Simulation summary

Calculations on monoclinic Rb2ScSbTe4 in P2/m, No. 10 with mBEEF yield an effective mass of electrons of 0.24 m₀.
With r²SCAN, we obtain for orthorhombic Ba2Zn3Sn in Fmmm, No. 69 an atomic volume of 30.2 A^3/atom.
With r2SCAN+rVV10, we obtain for rhombohedral InGe6Te8 in R-3, No. 148 a number of 5s electrons per tellurium atom in filled states of 1.8, an occupied Te 5s band center relative to the Fermi level of -10.88 eV, a number of 5p electrons per tellurium atom in filled states of 4.1 and an occupied Te 5p band center relative to the Fermi level of -2.47 eV.
With HSE, we obtain for monoclinic Mg4ZnAl3Cr4S16 in P2/m, No. 10 a theoretical bandgap of 0.00 eV.
Calculations on monoclinic Nb5V in C2/m, No. 12 with r²SCAN yield an enthalpy of formation of 0.02 eV atom⁻¹.
Calculations on cubic ScMgPdIn in F-43m, No. 216 with r²SCAN yield a real part of the dielectric constant at a wavelength of 633 nm of -4.2 and an imaginary part of the dielectric function at 633 nm of 7.6.
Calculations on the TaN(11-20) [P-62m]/Al(100) interface with r2SCAN+rVV10 yield a shortest distance across the interface of 1.91 Å.
Calculations on rhombohedral Ca2AuP in R3m, No. 160 with r2SCAN+rVV10 yield an effective mass of electrons of 0.49 m₀.
Calculations on monoclinic Ti4Nb2Mn in C2/m, No. 12 with r²SCAN yield a bare plasma frequency ωpl of 3.60 eV, a r.m.s. Fermi speed of 2.72 ×10⁵ m/s, a ρλ of 11.0 ×10⁻¹⁶ Ω m², an ωp,min of 2.50 eV, a maximum plasma frequency of 4.93 eV and a product of resistivity and electron mean free path along the most favourable axis of 6.12 ×10⁻¹⁶ Ω m².
Calculations on Sr2CuAg3Sn4 in P-4m2 with r²SCAN yield a number of 3d electrons per copper atom in filled states of 9.8, an occupied Cu 3d band center relative to the Fermi level of -2.87 eV, a number of 4d electrons per silver atom in filled states of 9.8, an occupied Ag 4d band center relative to the Fermi level of -5.28 eV, a number of 5s electrons per tin atom in filled states of 1.6 and an occupied Sn 5s band center relative to the Fermi level of -7.30 eV.
With r²SCAN, we obtain for tetragonal CaMgAu4O8 in I-4, No. 82 an enthalpy of formation of -1.09 eV atom⁻¹.
With r²SCAN, we obtain for cubic LaPd4Sn12 in Im-3, No. 204 a bare plasma frequency ωpl of 3.29 eV, a r.m.s. Fermi speed of 4.93 ×10⁵ m/s and a ρλ of 24.1 ×10⁻¹⁶ Ω m².
With DFT-LDA, we obtain for tetragonal Rb2ZnCl2Br2 in I4/mmm, No. 139 a minimum optical phonon frequency ω_min at the Γ point (imaginary modes negative) of 53.56 cm⁻¹.
Calculations on cubic Na3Co(CO3)2Cl in Fd-3, No. 203 with r2SCAN+U yield a valence-band effective DOS at 300 K of 9.5e+20 per cm³, an E(VB) − E(VB−1) in the spin channel of the valence-band maximum of 0.00 eV and a ΔE to VB top of opposite spin of 0.18 eV.
With HSE, we obtain for rhombohedral HgSi8S in R3m, No. 160 a theoretical bandgap of 1.27 eV.
Calculations on tetragonal NaInTe2 in P-4m2, No. 115 with HSE yield an a-axis length of 4.519 Å, a cell length c of 7.501 Å, a crystal density of 4.261 g/cm3 and a mean nearest-neighbor separation of 2.876 Å.
With r2SCAN+rVV10, we obtain for hexagonal Rb6HgS4 in P63mc, No. 186 a number of 4p electrons per rubidium atom in filled states of 6.0, a Rb 4p-band center vs. VBM (occupied states) of -10.62 eV, a number of 5d electrons per mercury atom in filled states of 10, a Hg 5d-band center vs. VBM (occupied states) of -5.59 eV, a number of 3p electrons per sulfur atom in filled states of 5.3 and a S 3p-band center vs. VBM (occupied states) of -0.67 eV.
Calculations on tetragonal LaAcPa2O8 in I-4m2, No. 119 with r²SCAN yield an ab-plane effective electron mass of 2.5 m₀ and an electron m* (∥ c) of 3.9 m₀.
With r²SCAN, we obtain for orthorhombic Cs4Ag2PAs in Amm2, No. 38 (remark: doubtful) an average high-frequency dielectric constant of 6.106 and a directionally averaged long-wavelength refractive index of 2.471.
With r2SCAN+rVV10, we obtain for CsNa2BSeS2 in Pmmn an enthalpy of formation of -1.12 eV atom⁻¹.
Calculations on Rb4Pt3S5 in P63/mcm with HSE yield a theoretical smallest valence-to-conduction band separation at the same k-point of 2.61 eV.
Calculations on cubic CuAmF6 in Fm-3m, No. 225 with r²SCAN yield a Cu local moment of -0.89 Bohr magnetons, an Am local moment of 4.62 Bohr magnetons and a F local moment of -0.06 Bohr magnetons.
With r²SCAN, we obtain for Rb3AgPd2F9 in P-3m1 a bare plasma frequency ωpl of 0.70 eV, a r.m.s. Fermi speed of 1.20 ×10⁵ m/s, a ρλ of 135 ×10⁻¹⁶ Ω m², an ωp,min of 0.26 eV, a maximum plasma frequency of 0.83 eV and a product of resistivity and electron mean free path along the most favourable axis of 96.2 ×10⁻¹⁶ Ω m².
With r²SCAN, we obtain for tetragonal Sr2Cu4AgGe3 in P-4m2, No. 115 a nearest-neighbour Cu–Ge distance of 2.44 Å, a nearest-neighbour Cu–Ag distance of 2.54 Å and a nearest-neighbour Sr–Cu distance of 3.27 Å.